DFT results

Task: estimate the r2SCAN+rVV10 result for HgThMoSe<sub>6</sub> (space group #1).
Answer: volume of the conventional unit cell 1972 Å³ and number of atoms in the cell 72

Task: estimate the r2SCAN+rVV10 result for TlCa<sub>2</sub>ScBr<sub>8</sub> (space group #10).
Answer: volume of the conventional unit cell 390.8 Å³ and number of formula units Z 1

Task: estimate the r²SCAN result for Li<sub>2</sub>Fe(CO<sub>3</sub>)<sub>2</sub> (space group #14).
Answer: volume of the conventional unit cell (Z = 2) 282.5 Å³

Task: estimate the HSE result for ZnGa<sub>2</sub>AsP<sub>2</sub>H<sub>3</sub>Se (space group #4).
Answer: volume of the conventional unit cell (20 atoms) 371.4 Å³ and volume per atom 18.57 Å³

Q: What does HSEsol give for MgLa<sub>2</sub>HfO<sub>6</sub> (space group #148)?
A: The volume of the conventional unit cell (hexagonal axes) is 381.8 Å³, the number of formula units Z is 3 and the volume per atom is 12.73 Å³.

Task: estimate the r2SCAN+U result for InGeWO<sub>6</sub> (space group #102).
Answer: volume of the conventional unit cell (Z = 2) 199.1 Å³ and volume per atom 11.06 Å³

Task: estimate the r2SCAN+rVV10 result for C<sub>9</sub>H<sub>16</sub>CuN<sub>2</sub>O<sub>7</sub> (space group #2).
Answer: volume of the conventional unit cell (Z = 2) 617.4 Å³

Q: What does GGA-PBEsol give for KGe2Br5 (space group I4/mcm)?
A: The volume of the conventional unit cell (32 atoms) is 929.8 Å³.

Task: estimate the r²SCAN result for Pr4Pd10In21 (space group C2/m).
Answer: volume of the conventional unit cell 1506 Å³ and number of formula units Z 2

Q: What does r2SCAN+rVV10 give for WMoO<sub>5</sub> (space group #2)?
A: The volume of the conventional unit cell is 159.7 Å³, the number of atoms in the cell is 14 and the volume per atom is 11.41 Å³.

Q: What does r²SCAN give for Cs<sub>3</sub>RbTlAl<sub>3</sub>S<sub>8</sub> (space group #2)?
A: The volume of the conventional unit cell (Z = 2) is 929.9 Å³.

Task: estimate the GGA-PBEsol result for YTi<sub>7</sub>Nb<sub>8</sub>C<sub>16</sub> (space group #2).
Answer: volume of the conventional unit cell (Z = 1) 344.6 Å³

Task: estimate the r2SCAN+rVV10 result for 1T-platinum ditelluride.
Answer: volume of the conventional unit cell (Z = 1) 75.23 Å³

Task: estimate the BEEF-vdW result for Mg3La2YAg3 (space group Amm2).
Answer: volume of the conventional unit cell (18 atoms) 468.5 Å³

Task: estimate the r²SCAN result for ThPaPt<sub>2</sub> (space group #14).
Answer: volume of the conventional unit cell (16 atoms) 373.8 Å³

Q: What does GGA-PBEsol give for LaNdCrO<sub>4</sub> (space group #107)?
A: The volume of the conventional unit cell is 193.3 Å³, the number of formula units Z is 2 and the volume per atom is 13.81 Å³.

Task: estimate the r2SCAN+rVV10 result for C<sub>2</sub>H<sub>4</sub>Cl<sub>2</sub>Pt (space group #2).
Answer: volume of the conventional unit cell 720.4 Å³ and number of formula units Z 6

Task: estimate the DFT-LDA result for Ta<sub>2</sub>VMoS<sub>8</sub> (space group #25).
Answer: volume of the conventional unit cell (12 atoms) 208.1 Å³

Task: estimate the PET-OMat-S (machine-learned potential) result for CoPt<sub>2</sub>Ni<sub>3</sub> (space group #156).
Answer: volume of the conventional unit cell 76.38 Å³ and number of atoms in the cell 6

Task: estimate the PBE+D3(BJ) result for WSTe (space group #164).
Answer: volume of the conventional unit cell 124.0 Å³ and number of formula units Z 2

Task: estimate the r2SCAN+rVV10 result for LiInGeTe<sub>4</sub> (space group #7).
Answer: volume of the conventional unit cell 462.6 Å³ and number of atoms in the cell 14

Q: What does r²SCAN give for Mg2Ni2Ga3 (space group C2/m)?
A: The volume of the conventional unit cell (Z = 2) is 212.2 Å³ and the volume per atom is 15.16 Å³.

Task: estimate the HSE result for Ba<sub>2</sub>AlTaO<sub>6</sub> (barium aluminum tantalate) (space group #186).
Answer: volume of the conventional unit cell (Z = 4) 518.0 Å³

Q: What does r²SCAN give for Fe<sub>8</sub>Co<sub>3</sub>Pt (space group #139)?
A: The volume of the conventional unit cell is 287.3 Å³ and the number of atoms in the cell is 24.